- EuReC2 [Cmcm]: PBE+U unit cell volume 256.6 Å³, number of atoms in the cell 16, volume per atom 16.04 Å³
- Ac₂Se₃SnTe₄ [Amm2, orthorhombic]: r2SCAN+rVV10 unit-cell volume 619.4 Å³, number of atoms in the cell 20
- CoCrI₆ [C2/c, monoclinic]: r2SCAN+U+rVV10 volume of the conventional unit cell 1071 Å³, number of formula units Z 4, volume per atom 33.48 Å³
- MoSSe [Cm, monoclinic]: PBE+D3(BJ) conventional cell volume (12 atoms) 222.4 Å³, volume per atom 18.53 Å³